Simulation summary

1. O$_6$SbScZn$_2$ (R3): r2SCANh cell volume (hexagonal axes) 329.7 Å³, number of atoms in the cell 30
2. AlGaN$_3$Sc (P3m1): DFT (PBEsol) unit cell volume 57.92 Å³, number of formula units Z 1
3. CaIn$_2$Sn$_2$ (Cmcm): DFT (r2SCAN) unit cell volume 530.0 Å³, number of formula units Z 4
4. scheelite GeO$_4$Zr: DFT (r2SCAN) unit-cell volume (24 atoms) 251.5 Å³, volume per atom 10.48 Å³
5. Al$_2$Se$_{11}$Si$_4$ (P$\bar{1}$): rev-vdW-DF2 volume of the unit cell 471.6 Å³, number of formula units Z 1
6. Y2Bi2O (C2/m): r2SCAN+rVV10 unit cell volume (Z = 4) 510.2 Å³
7. Pb$_7$Pt$_4$Sb (R3): DFT (PBEsol) conventional cell volume (hexagonal axes, 36 atoms) 895.6 Å³
8. N$_2$Nb$_3$TaZr$_2$ (Imma): DFT (r2SCAN) volume of the unit cell 492.3 Å³, number of formula units Z 4
9. bcc Cr: DFT (PBEsol) unit cell volume 22.25 Å³, number of atoms in the cell 2
10. Ge$_4$Ni$_7$PdSi$_4$ (Pm): MACE-MPA-0 (machine-learned potential) unit cell volume (16 atoms) 211.8 Å³
11. Ba5W4O15 (P-3m1): DFT (r2SCAN) unit cell volume 330.7 Å³, number of formula units Z 1
12. CoSiV (Pnma): DFT (PBE) unit-cell volume (Z = 4) 144.5 Å³, volume per atom 12.04 Å³
13. 3C-SiC (F-43m): PET-MAD-S 1.6+D3(BJ) (machine-learned potential) volume of the unit cell (8 atoms) 81.87 Å³
14. Cl$_3$CrCs (Pm$\bar{3}$m): r2SCAN+rVV10 cell volume (Z = 1) 125.2 Å³
15. Cl$_6$Cu$_2$MnRb$_2$ (C2/m): r2SCAN+U+rVV10 unit cell volume 551.5 Å³, number of atoms in the cell 22
16. BaF$_5$Sc (C2/c): DFT (r2SCAN) volume of the conventional unit cell (28 atoms) 381.1 Å³
17. AgTlTe2 (I-4m2): SevenNet-l3i5 (machine-learned potential) unit cell volume (Z = 2) 243.0 Å³
18. ZnTe (P63/mmc): PET-OMAD-S (machine-learned potential) conventional cell volume (Z = 2) 91.81 Å³
19. CuRhTi (Cmcm): DFT (PBEsol) unit cell volume (Z = 4) 167.3 Å³
20. Ga5P3As2 (R3m): GFN1-xTB (tight binding) unit-cell volume (hexagonal axes, 30 atoms) 691.0 Å³
21. cyclohexasulfur (S): SCAN unit-cell volume (hexagonal axes) 440.1 Å³, number of atoms in the cell 18
22. INTi (P4/nmm): r2SCAN+D3(BJ) unit cell volume 116.6 Å³, number of formula units Z 2, volume per atom 19.43 Å³
23. Cu$_9$GeIn$_2$ (P4/mmm): HISS+SOC volume of the conventional unit cell 163.6 Å³, number of atoms in the cell 12
24. BiTe (R$\bar{3}$m): PBE+D3(BJ) conventional cell volume (hexagonal axes) 192.0 Å³, number of formula units Z 3